First-principles data

Mn2PtS6 [C2/m] by r2SCAN+rVV10 => in-plane electron mass 1.0 m0, conduction-band density-of-states effective mass 4.1 m0, N_C (300 K) 2.1e+20 cm^-3, energy of the next same-spin conduction band above the lowest conduction band 0.06 eV, hole eff. mass 1.7 m0, in-plane m_h* 1.9 m0
NiBSe3 [C2/m] by r2SCAN+rVV10 => in-plane electron mass 0.38 m0, conduction-band density-of-states effective mass 1.6 m0, N_C (300 K) 4.9e+19 cm^-3, energy separation between the two lowest conduction bands 0.40 eV, hole eff. mass 0.59 m0, in-plane m_h* 0.41 m0
C14H7N4O12Rb [P-1] by r2SCAN+rVV10 => in-plane electron mass 13 m0, conduction-band density-of-states effective mass 9.8 m0, N_C (300 K) 7.7e+20 cm^-3, energy separation between the two lowest conduction bands 0.01 eV, hole eff. mass 36 m0, hole DOS mass m_dh 14 m0
CuZn(OH)3Cl [P21/m] by r2SCAN+rVV10 => in-plane electron mass 7.3 m0, conduction-band density-of-states effective mass 8.3 m0, N_C (300 K) 6e+20 cm^-3, energy of the next same-spin conduction band above the lowest conduction band 0.23 eV, hole eff. mass 4.2 m0, in-plane m_h* 3.0 m0
GaGeCl [Cmcm] by r2SCAN+rVV10 => in-plane electron mass 0.13 m0, conduction-band density-of-states effective mass 0.27 m0, N_C (300 K) 3.6e+18 cm^-3, energy separation between the two lowest conduction bands 0.01 eV, hole eff. mass 0.17 m0, in-plane m_h* 0.12 m0
C12H22O4Pb [P-1] by r2SCAN+rVV10 => in-plane electron mass 2.1 m0, conduction-band density-of-states effective mass 2.7 m0, N_C (300 K) 1.1e+20 cm^-3, energy separation between the two lowest conduction bands 0.17 eV, hole eff. mass 3.3 m0, in-plane m_h* 2.2 m0
SnGeSe2 [Pmc21] by r2SCAN+rVV10 => in-plane electron mass 0.43 m0, conduction-band density-of-states effective mass 0.60 m0, N_C (300 K) 1.2e+19 cm^-3, energy separation between the two lowest conduction bands 0.31 eV, hole eff. mass 0.53 m0, in-plane m_h* 0.49 m0
YAlS3 [Ama2] by r2SCAN+rVV10 => in-plane electron mass 0.52 m0, conduction-band density-of-states effective mass 1.2 m0, N_C (300 K) 3.2e+19 cm^-3, energy separation between the two lowest conduction bands 0.00 eV, hole eff. mass 1.9 m0, in-plane m_h* 3.9 m0